Simulation summary

CrTeSe (P21/m, monoclinic)
functional: r2SCAN
spin wave (SW) bandwidth WSW: 156 meV